compound & symmetry & system & theory & result \\
\hline
(021)-oriented C₆H₄AgN₅ surface & P1̄ & H-terminated, with AgCNH₂ beneath & r2SCAN+rVV10 & out-of-plane displacement of outer hydrogen atoms (positive away from the slab centre) 0.09 Å \\
NbCr$_2$Se$_6$ & C2/m, no. 12 & 2D sheet, layer count 2 & rVV10 & calculated electronic band gap 0.0 eV \\
NdAlO$_3$(01-12)/CdP$_2$(100) & - & - & r2SCAN+rVV10 & shortest film–substrate distance 2.11 Å \\
ordered CdSnSb$_{1.5}$P$_{0.5}$ & C2, no. 5 & - & HSE06 & calculated electronic band gap 0.3 eV \\